Computed values

| formula | symmetry | theory | result |
|---|---|---|---|
| monoclinic K2(HF)4(HF2)F | P21/c | r²SCAN | energy above the convex hull 0.0 meV atom⁻¹; atomisation energy per atom 3.53 eV/atom; mass per unit volume 2.17 g cm⁻³ |
| Ta2S3 | P6322 | r²SCAN | energy above the convex hull 0.0 meV atom⁻¹; atomisation energy per atom 6.17 eV/atom; mass per unit volume 8.37 g cm⁻³; formation energy E_f calculated with spin–orbit coupling (SOC) -1.207 eV/atom |